Simulation summary

Task: estimate the r2SCAN+rVV10 result for Sr2Cu2ThSe5 (#12).
Answer: unit cell volume 493.2 Å³, number of atoms in the cell 20 and volume per atom 24.66 Å³

Q: What does GGA-PBE give for W2VCrN4 (#25)?
A: The unit cell volume is 150.4 Å³ and the number of formula units Z is 2.

Task: estimate the MACE-MPA-0 (machine-learned potential) result for VRuPtAu (#47).
Answer: volume of the unit cell 59.94 Å³, number of atoms in the cell 4 and volume per atom 14.98 Å³

Task: estimate the r2SCAN+rVV10 result for Fr2KYCl6 (I4/m).
Answer: cell volume V 684.0 Å³, number of formula units Z 2 and volume per atom 34.20 Å³

Task: estimate the r²SCAN result for RuReO4 (Pnc2).
Answer: unit-cell volume (12 atoms) 123.8 Å³

Q: What does HSE06 give for TiMo8 (#139)?
A: The volume of the conventional unit cell (Z = 2) is 277.4 Å³ and the volume per atom is 15.41 Å³.

Q: What does r²SCAN give for BaMgPF (#129)?
A: The conventional cell volume (Z = 2) is 177.6 Å³.

Q: What does SevenNet-l3i5 (machine-learned potential) give for Bi4Te3O4 (#38)?
A: The conventional cell volume is 488.7 Å³ and the number of atoms in the cell is 22.

Task: estimate the HISS result for CdHg3Te2Se2 (#5).
Answer: unit-cell volume 504.3 Å³ and number of formula units Z 2

Q: What does GGA-PBEsol give for Cs4TiSe4 (#215)?
A: The volume of the conventional unit cell is 354.9 Å³, the number of atoms in the cell is 9 and the volume per atom is 39.44 Å³.

Task: estimate the r2SCAN+rVV10 result for CsMn2AsTe (#107).
Answer: unit cell volume 286.6 Å³ and number of formula units Z 2

Q: What does PET-OMat-S (machine-learned potential) give for RhNi3Al4 (P4/mmm)?
A: The volume of the conventional unit cell (8 atoms) is 99.42 Å³.

Task: estimate the GGA-PBEsol result for cubic BAs (#216).
Answer: conventional cell volume (8 atoms) 108.8 Å³

Q: What does r²SCAN give for Ti2V4C5 (C2/m)?
A: The unit cell volume (22 atoms) is 222.2 Å³.

Task: estimate the r²SCAN result for ScInO3 (#155).
Answer: unit cell volume (hexagonal axes) 367.3 Å³ and number of atoms in the cell 30

Q: What does r²SCAN give for MoCo2CuAl4 (#166)?
A: The unit cell volume (hexagonal axes, 24 atoms) is 305.0 Å³.

Task: estimate the HSEsol result for LaGa6 (#123).
Answer: unit cell volume 138.5 Å³, number of formula units Z 1 and volume per atom 19.78 Å³

Q: What does GGA-PBE give for La2IrIn (#225)?
A: The cell volume V is 430.2 Å³ and the number of formula units Z is 4.

Q: What does mBEEF give for NaScSSe (P3m1)?
A: The unit-cell volume is 95.45 Å³ and the number of formula units Z is 1.

Task: estimate the GGA-PBEsol result for MgYNi2Ga2 (P-3m1).
Answer: unit cell volume (Z = 1) 97.42 Å³

Q: What does MACE-MPA-0+D3(BJ) (machine-learned potential) give for Mg5HgO6 (#12)?
A: The cell volume V is 244.3 Å³ and the number of formula units Z is 2.

Q: What does GGA-PBE give for Ga2AlS3Cl3 (#31)?
A: The conventional cell volume (Z = 2) is 507.8 Å³.

Task: estimate the MACE-MPA-0 (machine-learned potential) result for Zn2GeSiAs4 (#121).
Answer: volume of the unit cell 367.1 Å³ and number of formula units Z 2

Task: estimate the LDA result for NbCu (#10).
Answer: unit cell volume (6 atoms) 84.58 Å³

Q: What does r²SCAN give for Ru2Se3Br (#148)?
A: The cell volume (hexagonal axes, 36 atoms) is 659.2 Å³.

Task: estimate the GGA-PBEsol result for Cs2AgI (#123).
Answer: unit-cell volume 175.2 Å³ and number of atoms in the cell 4

Task: estimate the r²SCAN result for La3FeBi (#160).
Answer: unit-cell volume (hexagonal axes) 440.2 Å³ and number of atoms in the cell 15

Task: estimate the PET-OMat-S+D3(BJ) (machine-learned potential) result for CdZn4Se5 (#119).
Answer: volume of the conventional unit cell 475.8 Å³ and number of formula units Z 2

Q: What does r²SCAN give for HfSnGe2O8 (#82)?
A: The cell volume V is 247.8 Å³ and the number of formula units Z is 2.

Task: estimate the r²SCAN result for LaNi5As2 (Immm).
Answer: unit-cell volume 233.8 Å³ and number of formula units Z 2

Task: estimate the GGA-PBEsol result for MgSnO2 (#11).
Answer: volume of the unit cell 127.0 Å³ and number of formula units Z 2

Task: estimate the r2SCAN+rVV10 result for CaGaN (#129).
Answer: unit cell volume 94.08 Å³ and number of formula units Z 2